{"compound": "YCoB2O6", "space_group": "P212121", "method": "r²SCAN+U", "unit cell volume [Å³]": 359.2, "number of atoms in the cell": 40}